{"formula": "Rb2Li2ThO4", "sg": "C2/m", "xc": "SG4", "unit cell volume [Å³]": 287.6, "number of atoms in the cell": 18}